Calculated properties

carbon [R-3m], 2D sheet, 1 layer by r²SCAN+rVV10 -> energy of cleavage 0.32 J m⁻²
AgPb₃ [Pm-3m] by DFT (PBEsol) -> crystal density 11.41 g/cc, average distance from each atom to its closest neighbor 3.348 Å, unit-cell parameter a 4.735 Å, average distance between Pb and its 12 nearest neighbours 3.348 Å, average distance between Ag and its 12 nearest neighbours 3.348 Å